ordered Mg₀.₂₅Hg₀.₂₅Zn₀.₅S (R3m); PET-OMat-S (machine-learned potential); lowest zone-centre optic mode frequency (negative when imaginary) 32.49 cm-1; lattice thermal conductivity at 300 K, averaged over x, y and z 2.988 W m⁻¹ K⁻¹; lattice thermal conductivity perpendicular to the c axis at 300 K 3.995 W m⁻¹ K⁻¹; lattice thermal conductivity parallel to c (300 K) 0.972 W m⁻¹ K⁻¹; isotropic average of the lattice thermal conductivity tensor at 300 K in the absence of isotopic disorder 3.074 W m⁻¹ K⁻¹
MgGa (I41/a); r²SCAN; formation energy -0.2 eV per atom [experiment: formation enthalpy = -26 kJ/mol (referred to solid Mg and solid Ga)]